With HSE06, we obtain for La4O5Te (P-3m1) (remark: without LO-TO splitting) a highest-frequency Γ mode without LO–TO splitting of 528 cm^-1.

With PBEsol, we obtain for α-quartz beryllium difluoride a static relative permittivity of 3.5.